Computed values

With DFT (r2SCAN), we obtain for Ca₂Cu₃Ge₄Ir in P-4m2, No. 115 a 5d orbital population per Ir atom (occupied states) of 8.2, an iridium 5d band centre (filled states only, Fermi level at zero) of -3.09 eV, a 3d orbital population per Cu atom (occupied states) of 9.7, a copper 3d band centre (filled states only, Fermi level at zero) of -3.65 eV, a 4s orbital population per Ge atom (occupied states) of 1.6 and a germanium 4s band centre (filled states only, Fermi level at zero) of -8.95 eV.